When InSnBi (#216) is calculated with DFT-r2SCAN, the volume of the conventional unit cell (Z = 4) is 404.5 Å³ and the volume per atom is 33.71 Å³.
When RbGdTe4 (#125) is calculated with SevenNet-0 (machine-learned potential), the volume of the conventional unit cell is 443.9 Å³ and the number of atoms in the cell is 12.
When MnNiSi (#62) is calculated with DFT-r2SCAN, the conventional cell volume is 143.6 Å³ and the number of atoms in the cell is 12.
When wurtzite GaP is calculated with DFT-PBEsol, the unit-cell volume (Z = 2) is 80.60 Å³.
We ran DFT-r2SCAN on α-BeSO4 and found that its unit cell volume (12 atoms) is 138.6 Å³.
We ran DFT-r2SCAN on TlWCl6 (#119) and found that its cell volume is 480.3 Å³ and its number of atoms in the cell is 16.
When BiSb3Te6 (Cm) is calculated with DFT-PBEsol, the conventional cell volume is 627.4 Å³ and the number of atoms in the cell is 20.
We ran DFT-r2SCAN on Au2InGaO6 (#15) and found that its conventional cell volume is 476.8 Å³ and its number of formula units Z is 4.
When Cu3Ge (P63/mmc) is calculated with DFT-r2SCAN, the unit-cell volume is 99.02 Å³ and the number of atoms in the cell is 8.
We ran DFT-HSE06 on ZrSc2Pt3In3 (#38) and found that its unit cell volume (Z = 2) is 347.4 Å³ and its volume per atom is 19.30 Å³.
When TaIrO4 (#31) is calculated with DFT-PBEsol, the cell volume V is 134.3 Å³ and the number of atoms in the cell is 12.
When Ta2VS2Se4 (#156) is calculated with r2SCAN+rVV10 (remark: doubtful: the cells may be in different spin or electronic states, so their differences needn't come from the stated change), the unit cell volume (Z = 1) is 193.3 Å³.